Calculated properties

[DFT-r2SCAN] trigonal SnGe₂STe₂ (space group #164): conventional cell volume = 155.0 Å³, number of formula units Z = 1
[DFT-PBEsol] orthorhombic VIrO₄ (space group #65): unit-cell volume (Z = 2) = 121.4 Å³, volume per atom = 10.12 Å³
[GAM] trigonal Al₆PAs₃Sb₂ (space group #156): volume of the unit cell = 306.1 Å³, number of formula units Z = 1
[DFT-PBEsol] tetragonal VTi₂W₃ (space group #123): volume of the unit cell = 90.34 Å³, number of atoms in the cell = 6, volume per atom = 15.06 Å³
[DFT (LDA)] cubic Ca₂AlAsO₆ (space group #225): cell volume V = 397.9 Å³, number of atoms in the cell = 40, volume per atom = 9.948 Å³
[DFT-r2SCAN] orthorhombic BaMgTe₂ (space group #63): unit cell volume (16 atoms) = 592.2 Å³, volume per atom = 37.01 Å³
[DFT-r2SCAN] tetragonal TaW₆Ir (space group #129): volume of the conventional unit cell = 256.6 Å³, number of atoms in the cell = 16
[PW91] tetragonal BaAl₂SnO₆ (space group #123): conventional cell volume (10 atoms) = 112.1 Å³
[DFT-r2SCAN] cubic Ti₄Co₃IrSb₄ (space group #215): unit-cell volume (Z = 1) = 209.0 Å³
[DFT-PBEsol] tetragonal Be₄CdTe₅ (space group #119): unit cell volume (Z = 2) = 485.1 Å³
[PET-OMat-S (machine-learned potential)] BaTiS3 (space group Cmmm): unit cell volume (Z = 4) = 458.6 Å³
[DFT-PBEsol] rhombohedral ordered Zn₀.₅Cd₀.₅Se (space group #160): cell volume (hexagonal axes) = 605.7 Å³, number of atoms in the cell = 24, volume per atom = 25.24 Å³
[SCAN+rVV10] LiHfSe2 (space group P-3m1): volume of the unit cell = 77.12 Å³, number of atoms in the cell = 4
[DFT-r2SCAN] monoclinic MgCd₅S₂Se₄ (space group #8): cell volume V (24 atoms) = 652.9 Å³
[DFT-PBEsol] sphalerite zinc monoselenide: conventional cell volume (8 atoms) = 179.5 Å³
[DFT-PBEsol] hexagonal TaW₂CN₂ (space group #187): cell volume (Z = 1) = 62.01 Å³, volume per atom = 10.33 Å³